{"formula": "Fe-Au-Al compound Fe3AuAl4", "sg": "P4/mmm, #123", "xc": "r2SCAN", "total spin moment M_spin with spin–orbit coupling (SOC) [μB per formula unit]": 1.88}
{"formula": "TaNi14Zn", "sg": "P4/mmm", "xc": "r2SCAN", "total spin moment M_spin with spin–orbit coupling (SOC) [μB per formula unit]": 6.94}
{"formula": "Ba2La2Sb2O", "sg": "I4/mmm, #139", "xc": "r²SCAN+rVV10", "total spin moment M_spin with spin–orbit coupling (SOC) [μB per formula unit]": 0.46}
{"formula": "cesium rubidium uranium oxide (Cs4RbU3O12)", "sg": "Im-3m, #229", "xc": "r2SCAN", "total spin moment M_spin with spin–orbit coupling (SOC) [μB per formula unit]": 0.00}
{"formula": "Hf-Ta-Ru compound HfTa4Ru5", "sg": "P4/mmm, #123", "xc": "r2SCAN", "total spin moment M_spin with spin–orbit coupling (SOC) [μB per formula unit]": 0.23}